When scheelite-type rubidium pertechnetate (I4$_{1}$/a) is calculated with DFT (LDA), the volume of the unit cell (24 atoms) is 395.6 Å³ and the volume per atom is 16.49 Å³.

When rhombohedral Zr$_{3}$O (R32) is calculated with DFT (r2SCAN), the unit cell volume (hexagonal axes) is 863.1 Å³ and the number of atoms in the cell is 48.

When triclinic C$_{14}$H$_{16}$O$_{4}$S (P$\bar{1}$) is calculated with r2SCAN+rVV10, the unit cell volume is 618.1 Å³ and the number of atoms in the cell is 70.

We ran r2SCAN+U on CuFe2(AsO4)2(OH)2 (P-1) and found that its unit cell volume (17 atoms) is 186.5 Å³.

When rhombohedral Ti$_{4}$C$_{3}$ (R3m) is calculated with MACE-MPA-0 (machine-learned potential), the conventional cell volume (hexagonal axes, Z = 3) is 246.6 Å³.

We ran r2SCAN+rVV10 on orthorhombic Sr$_{3}$AsN (Pnma) and found that its volume of the unit cell (Z = 4) is 520.4 Å³.

When trigonal Te (P3121) is calculated with vdW-DF-cx, the volume of the conventional unit cell (3 atoms) is 97.18 Å³ and the volume per atom is 32.39 Å³.

When hexagonal Hf$_{9}$MoMn$_{3}$P (P6$_{3}$/mmc) is calculated with DFT (PBE), the unit-cell volume (Z = 2) is 520.2 Å³ and the volume per atom is 18.58 Å³.

We ran DFT (LDA) on SC16 GaAs (Pa-3) and found that its conventional cell volume (16 atoms) is 326.3 Å³.

We ran r2SCAN+rVV10 on NaLiMnTe2 (P3m1) and found that its conventional cell volume (Z = 1) is 133.1 Å³.

We ran r2SCAN+U on orthorhombic lithium magnesium orthosilicate (Imma) and found that its volume of the unit cell (Z = 4) is 337.6 Å³.

When orthorhombic Ca$_{7}$MnN$_{6}$ (Pbcn) is calculated with DFT (r2SCAN), the unit cell volume is 865.2 Å³ and the number of atoms in the cell is 56.

When orthorhombic TiWN$_{2}$ (Imm2) is calculated with DFT (r2SCAN), the conventional cell volume (8 atoms) is 78.79 Å³ and the volume per atom is 9.849 Å³.

When tetragonal Zn$_{2}$AsI (I$\bar{4}$2d) is calculated with vdW-DF-C09, the volume of the unit cell (Z = 4) is 441.8 Å³.

When monoclinic Ge$_{4}$Se$_{3}$S (Pc) is calculated with DFT (LDA), the cell volume V (16 atoms) is 331.0 Å³.

When α-FeSO$_{3}$·3H$_{2}$O is calculated with r2SCAN+U+rVV10, the unit cell volume is 501.2 Å³ and the number of atoms in the cell is 56.